Calculated properties

At the GGA-PBEsol level, Ir4B (space group R-3m) shows a unit cell volume (hexagonal axes, Z = 6) of 391.1 Å³. At the GGA-PBEsol level, Sc4Ru (space group R-3m) shows a unit cell volume (hexagonal axes) of 301.2 Å³, a number of formula units Z of 3 and a volume per atom of 20.08 Å³.